Calculated properties

r2SCAN+rVV10 gives InSbS3 (Pnma) a phonon free energy at 50 K of 33 meV atom⁻¹, a phonon free energy at 100 K of 29 meV atom⁻¹, a phonon free energy at 200 K of 9 meV atom⁻¹, a phonon free energy at 298 K of -21 meV atom⁻¹, a phonon free energy at 600 K of -155 meV atom⁻¹ and a phonon free energy at 1000 K of -392 meV atom⁻¹.
DFT-r2SCAN predicts that V3S4 (P63/m) has a phonon free energy at 50 K of 46 meV atom⁻¹, a phonon free energy at 100 K of 44 meV atom⁻¹, a phonon free energy at 200 K of 33 meV atom⁻¹, a phonon free energy at 298 K of 13 meV atom⁻¹, a phonon free energy at 600 K of -91 meV atom⁻¹ and a phonon free energy at 1000 K of -287 meV atom⁻¹.
DFT-r2SCAN predicts that RhGaSr₃O₆ (R3̄c) has a phonon free energy at 50 K of 55 meV atom⁻¹, a phonon free energy at 100 K of 54 meV atom⁻¹, a phonon free energy at 200 K of 43 meV atom⁻¹, a phonon free energy at 298 K of 23 meV atom⁻¹, a phonon free energy at 600 K of -74 meV atom⁻¹ and a phonon free energy at 1000 K of -260 meV atom⁻¹.
r2SCAN+U predicts that beta-vanadium oxysulfate has a phonon free energy at 50 K of 95 meV atom⁻¹, a phonon free energy at 100 K of 94 meV atom⁻¹, a phonon free energy at 200 K of 87 meV atom⁻¹, a phonon free energy at 298 K of 74 meV atom⁻¹, a phonon free energy at 600 K of 3 meV atom⁻¹ and a phonon free energy at 1000 K of -142 meV atom⁻¹.